DFT results

formula; symmetry; theory; bulk modulus [GPa]
CuLa3SiS7; P6_3; r2SCAN; 66